Crystal; Theory; Electron barrier [eV]
Rh(111) on a rutile-type GeO2(101) substrate; r2SCAN+rVV10 with HSE06 band edges; 1.09